Computed values

CdZn3Se3Te (Imm2) by HSE06 hybrid DFT -> total-energy difference E − E(ordered R3m) 2.377 meV atom⁻¹